Computed values

| Formula | Space group | System | Method | Remark | Result |
|---|---|---|---|---|---|
| Ni4 Sb4 Ti3 | I-42m, #121 | hole transport | r²SCAN with spin–orbit coupling | The undoped crystal's own electrons and holes change the coefficient by 10 μV/K or more up to 10¹⁸ per cm³ at 600 K and up to 10²⁰ at 900 K, and the second set's often at heavier doping and lower temperature too. Those values, of which some even have their sign reversed, hang on the gap, and on giving electrons and holes the same relaxation time. HSE06 gives these bands a gap of 0.81 eV | thermopower at 900 K for a doping level of 1e+18 cm⁻³ -41 uV/K; thermopower at 900 K for a doping level of 1e+19 cm⁻³ 221 uV/K; thermopower at 900 K for a doping level of 1e+20 cm⁻³ 396 uV/K; thermopower at 900 K for a doping level of 1e+21 cm⁻³ 216 uV/K |
| 8H-SiC | P63mc | holes | r²SCAN with spin–orbit coupling | - | thermopower at 900 K for a doping level of 1e+19 cm⁻³ 550 uV/K; thermopower at 900 K for a doping level of 1e+21 cm⁻³ 169 uV/K |
| stronadelphite (strontium fluoroapatite) | - | hole transport | HSE06 with spin–orbit coupling | The holes are so heavy that they may hop rather than move in bands, which the calculation assumes | thermopower at 900 K for a doping level of 1e+18 cm⁻³ 843 uV/K; thermopower at 900 K for a doping level of 1e+19 cm⁻³ 645 uV/K; thermopower at 900 K for a doping level of 1e+20 cm⁻³ 446 uV/K; thermopower at 900 K for a doping level of 1e+21 cm⁻³ 247 uV/K |
| BaAlGeF | P4/nmm | electrons | HSE06 with spin–orbit coupling | - | thermopower at 900 K for a doping level of 1e+18 cm⁻³ 39 uV/K; thermopower at 900 K for a doping level of 1e+19 cm⁻³ 38 uV/K; thermopower at 900 K for a doping level of 1e+20 cm⁻³ 29 uV/K; thermopower at 900 K for a doping level of 1e+21 cm⁻³ -42 uV/K |
| Ga2 Si1 Te1 | I-42d, #122 | hole transport | HSE06 with spin–orbit coupling | - | thermopower at 900 K for a doping level of 1e+18 cm⁻³ 599 uV/K; thermopower at 900 K for a doping level of 1e+19 cm⁻³ 405 uV/K; thermopower at 900 K for a doping level of 1e+20 cm⁻³ 224 uV/K; thermopower at 900 K for a doping level of 1e+21 cm⁻³ 97 uV/K |
| SrCd2As2 | P-3m1 | electrons | r²SCAN with spin–orbit coupling | The undoped crystal's own electrons and holes change the coefficient by 10 μV/K or more up to 10¹⁸ per cm³ at 900 K, and the second set's often at heavier doping and lower temperature too. Those values hang on the gap, and on giving electrons and holes the same relaxation time. r2SCAN usually makes a gap too narrow. HSE06 gives these bands a gap of 0.84 eV | thermopower at 900 K for a doping level of 1e+18 cm⁻³ -414 uV/K; thermopower at 900 K for a doping level of 1e+19 cm⁻³ -279 uV/K; thermopower at 900 K for a doping level of 1e+20 cm⁻³ -127 uV/K |
| Ag1 Bi1 Sr2 | Fm-3m, #225 | free carriers (electrons) | r²SCAN with spin–orbit coupling | The undoped crystal's own electrons and holes change the coefficient by 10 μV/K or more up to 10¹⁹ per cm³ at 300 K, up to 10²⁰ at 600 K and up to 10²⁰ at 900 K, and the second set's often at heavier doping and lower temperature too. Those values hang on the gap, and on giving electrons and holes the same relaxation time. r2SCAN usually makes a gap too narrow. HSE06 gives these bands a gap of 0.04 eV | thermopower at 900 K for a doping level of 1e+18 cm⁻³ -29 uV/K; thermopower at 900 K for a doping level of 1e+19 cm⁻³ -42 uV/K; thermopower at 900 K for a doping level of 1e+20 cm⁻³ -138 uV/K; thermopower at 900 K for a doping level of 1e+21 cm⁻³ -125 uV/K |
| orthorhombic La2TiO5 | - | free carriers (electrons) | r²SCAN with spin–orbit coupling | - | thermopower at 900 K for a doping level of 1e+18 cm⁻³ -774 uV/K; thermopower at 900 K for a doping level of 1e+19 cm⁻³ -576 uV/K; thermopower at 900 K for a doping level of 1e+20 cm⁻³ -378 uV/K; thermopower at 900 K for a doping level of 1e+21 cm⁻³ -186 uV/K |
| Ge2 Mg1 Y2 | P4/mbm, #127 | hole transport | HSE06 with spin–orbit coupling | - | thermopower at 900 K for a doping level of 1e+18 cm⁻³ 5 uV/K; thermopower at 900 K for a doping level of 1e+19 cm⁻³ 5 uV/K; thermopower at 900 K for a doping level of 1e+20 cm⁻³ 5 uV/K; thermopower at 900 K for a doping level of 1e+21 cm⁻³ 5 uV/K |
| Ba3 Cu2 Mg2 Sb4 | P-3m1, #164 | free carriers (electrons) | r²SCAN with spin–orbit coupling | The undoped crystal's own electrons and holes change the coefficient by 10 μV/K or more up to 10¹⁸ per cm³ at 300 K, up to 10¹⁹ at 600 K and up to 10²⁰ at 900 K, and the second set's often at heavier doping and lower temperature too. Those values, of which some even have their sign reversed, hang on the gap, and on giving electrons and holes the same relaxation time. r2SCAN usually makes a gap too narrow. HSE06 gives these bands a gap of 0.56 eV | thermopower at 900 K for a doping level of 1e+18 cm⁻³ 45 uV/K; thermopower at 900 K for a doping level of 1e+19 cm⁻³ -33 uV/K; thermopower at 900 K for a doping level of 1e+20 cm⁻³ -290 uV/K; thermopower at 900 K for a doping level of 1e+21 cm⁻³ -148 uV/K |
| barium calcium carbonate (BaCa(CO3)2) | P21/m, #11 | free carriers (electrons) | r²SCAN with spin–orbit coupling | - | thermopower at 900 K for a doping level of 1e+18 cm⁻³ -751 uV/K; thermopower at 900 K for a doping level of 1e+19 cm⁻³ -553 uV/K; thermopower at 900 K for a doping level of 1e+20 cm⁻³ -356 uV/K; thermopower at 900 K for a doping level of 1e+21 cm⁻³ -167 uV/K |
| Ag2 S2 Se1 Sn1 | Cmc21, #36 | hole transport | r²SCAN with spin–orbit coupling | The undoped crystal's own electrons and holes change the coefficient by 10 μV/K or more up to 10¹⁹ per cm³ at 600 K and up to 10²⁰ at 900 K, and the second set's often at heavier doping and lower temperature too. Those values, of which some even have their sign reversed, hang on the gap, and on giving electrons and holes the same relaxation time. r2SCAN usually makes a gap too narrow. HSE06 gives these bands a gap of 1.04 eV | thermopower at 900 K for a doping level of 1e+18 cm⁻³ -171 uV/K; thermopower at 900 K for a doping level of 1e+19 cm⁻³ 106 uV/K; thermopower at 900 K for a doping level of 1e+20 cm⁻³ 355 uV/K; thermopower at 900 K for a doping level of 1e+21 cm⁻³ 173 uV/K |
| B1 Br2 K1 O3 Zn2 | R32, #155 | free carriers (electrons) | HSE06 with spin–orbit coupling | - | thermopower at 900 K for a doping level of 1e+18 cm⁻³ -530 uV/K; thermopower at 900 K for a doping level of 1e+19 cm⁻³ -334 uV/K; thermopower at 900 K for a doping level of 1e+20 cm⁻³ -152 uV/K |
| chalcopyrite-type CuPN2 | - | free carriers (electrons) | r²SCAN with spin–orbit coupling | - | thermopower at 900 K for a doping level of 1e+18 cm⁻³ -538 uV/K; thermopower at 900 K for a doping level of 1e+19 cm⁻³ -342 uV/K; thermopower at 900 K for a doping level of 1e+20 cm⁻³ -168 uV/K |
| tellurium(VI) oxide (TeO3) | C2/m, #12 | free carriers (electrons) | r²SCAN with spin–orbit coupling | - | thermopower at 900 K for a doping level of 1e+18 cm⁻³ -543 uV/K; thermopower at 900 K for a doping level of 1e+19 cm⁻³ -346 uV/K; thermopower at 900 K for a doping level of 1e+20 cm⁻³ -164 uV/K |
| Ruddlesden-Popper distrontium stannate | I4/mmm, #139 | hole transport | HSE06 with spin–orbit coupling | - | thermopower at 900 K for a doping level of 1e+18 cm⁻³ 780 uV/K; thermopower at 900 K for a doping level of 1e+19 cm⁻³ 582 uV/K; thermopower at 900 K for a doping level of 1e+20 cm⁻³ 384 uV/K; thermopower at 900 K for a doping level of 1e+21 cm⁻³ 195 uV/K |
| Ba3SnO | Imma | holes | r²SCAN with spin–orbit coupling | The undoped crystal's own electrons and holes change the coefficient by 10 μV/K or more up to 10¹⁹ per cm³ at 300 K, up to 10²⁰ at 600 K and up to 10²⁰ at 900 K, and the second set's often at heavier doping and lower temperature too. Those values hang on the gap, and on giving electrons and holes the same relaxation time. r2SCAN can close a real gap | thermopower at 900 K for a doping level of 1e+18 cm⁻³ 27 uV/K; thermopower at 900 K for a doping level of 1e+19 cm⁻³ 37 uV/K; thermopower at 900 K for a doping level of 1e+20 cm⁻³ 102 uV/K; thermopower at 900 K for a doping level of 1e+21 cm⁻³ 100 uV/K |
| Cd4 O5 Zn1 | I4, #79 | hole transport | HSE06 with spin–orbit coupling | - | thermopower at 900 K for a doping level of 1e+18 cm⁻³ 611 uV/K; thermopower at 900 K for a doping level of 1e+19 cm⁻³ 664 uV/K; thermopower at 900 K for a doping level of 1e+20 cm⁻³ 469 uV/K; thermopower at 900 K for a doping level of 1e+21 cm⁻³ 271 uV/K |
| Mg3V2O8 | Cmce | holes | r²SCAN with spin–orbit coupling | - | thermopower at 900 K for a doping level of 1e+18 cm⁻³ 820 uV/K; thermopower at 900 K for a doping level of 1e+19 cm⁻³ 622 uV/K; thermopower at 900 K for a doping level of 1e+20 cm⁻³ 424 uV/K; thermopower at 900 K for a doping level of 1e+21 cm⁻³ 231 uV/K |
| GaAlO3 | R32 | holes | r²SCAN with spin–orbit coupling | - | thermopower at 900 K for a doping level of 1e+18 cm⁻³ 876 uV/K; thermopower at 900 K for a doping level of 1e+19 cm⁻³ 678 uV/K; thermopower at 900 K for a doping level of 1e+20 cm⁻³ 480 uV/K; thermopower at 900 K for a doping level of 1e+21 cm⁻³ 283 uV/K |
| GeIr2Se5 | P2/m | electrons | HSE06 with spin–orbit coupling | - | thermopower at 900 K for a doping level of 1e+18 cm⁻³ -649 uV/K; thermopower at 900 K for a doping level of 1e+19 cm⁻³ -460 uV/K; thermopower at 900 K for a doping level of 1e+20 cm⁻³ -265 uV/K; thermopower at 900 K for a doping level of 1e+21 cm⁻³ -97 uV/K |
| LiSr3TaO6 | R-3c | electrons | HSE06 with spin–orbit coupling | - | thermopower at 900 K for a doping level of 1e+18 cm⁻³ -748 uV/K; thermopower at 900 K for a doping level of 1e+19 cm⁻³ -550 uV/K; thermopower at 900 K for a doping level of 1e+20 cm⁻³ -352 uV/K; thermopower at 900 K for a doping level of 1e+21 cm⁻³ -155 uV/K |
| KIn3Cr2O8(OH)6 | R-3m | holes | HSE06 with spin–orbit coupling | - | thermopower at 900 K for a doping level of 1e+18 cm⁻³ 697 uV/K; thermopower at 900 K for a doping level of 1e+19 cm⁻³ 499 uV/K; thermopower at 900 K for a doping level of 1e+20 cm⁻³ 302 uV/K; thermopower at 900 K for a doping level of 1e+21 cm⁻³ 122 uV/K |
| Cu1 S2 Sc1 Se1 Sr1 | Cmcm, #63 | free carriers (electrons) | r²SCAN with spin–orbit coupling | The undoped crystal's own electrons and holes change the coefficient by 10 μV/K or more up to 10¹⁸ per cm³ at 900 K, and the second set's often at heavier doping and lower temperature too. Those values hang on the gap, and on giving electrons and holes the same relaxation time. r2SCAN usually makes a gap too narrow. HSE06 gives these bands a gap of 1.68 eV | thermopower at 900 K for a doping level of 1e+18 cm⁻³ -582 uV/K; thermopower at 900 K for a doping level of 1e+19 cm⁻³ -461 uV/K; thermopower at 900 K for a doping level of 1e+20 cm⁻³ -269 uV/K; thermopower at 900 K for a doping level of 1e+21 cm⁻³ -106 uV/K |
| β-antimony(III,V) oxide | - | free carriers (electrons) | HSE06 with spin–orbit coupling | - | thermopower at 900 K for a doping level of 1e+18 cm⁻³ -655 uV/K; thermopower at 900 K for a doping level of 1e+19 cm⁻³ -457 uV/K; thermopower at 900 K for a doping level of 1e+20 cm⁻³ -261 uV/K; thermopower at 900 K for a doping level of 1e+21 cm⁻³ -86 uV/K |
| silver indium ditelluride (AgInTe2) | P-4m2, #115 | free carriers (electrons) | r²SCAN with spin–orbit coupling | The undoped crystal's own electrons and holes change the coefficient by 10 μV/K or more up to 10¹⁸ per cm³ at 600 K and up to 10¹⁹ at 900 K, and the second set's often at heavier doping and lower temperature too. Those values hang on the gap, and on giving electrons and holes the same relaxation time. r2SCAN usually makes a gap too narrow. HSE06 gives these bands a gap of 0.45 eV | thermopower at 900 K for a doping level of 1e+18 cm⁻³ -122 uV/K; thermopower at 900 K for a doping level of 1e+19 cm⁻³ -176 uV/K; thermopower at 900 K for a doping level of 1e+20 cm⁻³ -136 uV/K |
| F7 H1 K2 Ti1 | P21/m, #11 | hole transport | HSE06 with spin–orbit coupling | The holes are so heavy that they may hop rather than move in bands, which the calculation assumes | thermopower at 900 K for a doping level of 1e+18 cm⁻³ 896 uV/K; thermopower at 900 K for a doping level of 1e+19 cm⁻³ 698 uV/K; thermopower at 900 K for a doping level of 1e+20 cm⁻³ 500 uV/K; thermopower at 900 K for a doping level of 1e+21 cm⁻³ 300 uV/K |
| La2 Mg1 O6 Pt1 | P21/c, #14 | hole transport | HSE06 with spin–orbit coupling | - | thermopower at 900 K for a doping level of 1e+18 cm⁻³ 760 uV/K; thermopower at 900 K for a doping level of 1e+19 cm⁻³ 562 uV/K; thermopower at 900 K for a doping level of 1e+20 cm⁻³ 365 uV/K; thermopower at 900 K for a doping level of 1e+21 cm⁻³ 175 uV/K |
| S1 Se2 | P21, #4 | hole transport | HSE06 with spin–orbit coupling | - | thermopower at 900 K for a doping level of 1e+18 cm⁻³ 677 uV/K; thermopower at 900 K for a doping level of 1e+19 cm⁻³ 479 uV/K; thermopower at 900 K for a doping level of 1e+20 cm⁻³ 289 uV/K; thermopower at 900 K for a doping level of 1e+21 cm⁻³ 139 uV/K |
| barium hexafluoroarsenate (Ba(AsF6)2) | P1, #1 | hole transport | HSE06 with spin–orbit coupling | The holes are so heavy that they may hop rather than move in bands, which the calculation assumes | thermopower at 900 K for a doping level of 1e+18 cm⁻³ 898 uV/K; thermopower at 900 K for a doping level of 1e+19 cm⁻³ 700 uV/K; thermopower at 900 K for a doping level of 1e+20 cm⁻³ 501 uV/K; thermopower at 900 K for a doping level of 1e+21 cm⁻³ 303 uV/K |
| Ag1 Bi1 P2 S6 | P-1, #2 | free carriers (electrons) | HSE06 with spin–orbit coupling | - | thermopower at 900 K for a doping level of 1e+18 cm⁻³ -583 uV/K; thermopower at 900 K for a doping level of 1e+19 cm⁻³ -386 uV/K; thermopower at 900 K for a doping level of 1e+20 cm⁻³ -199 uV/K; thermopower at 900 K for a doping level of 1e+21 cm⁻³ -51 uV/K |
| Bi2 Sr1 Zn1 | I4/mmm, #139 | free carriers (electrons) | HSE06 with spin–orbit coupling | - | thermopower at 900 K for a doping level of 1e+18 cm⁻³ -43 uV/K; thermopower at 900 K for a doping level of 1e+19 cm⁻³ -44 uV/K; thermopower at 900 K for a doping level of 1e+20 cm⁻³ -54 uV/K; thermopower at 900 K for a doping level of 1e+21 cm⁻³ -78 uV/K |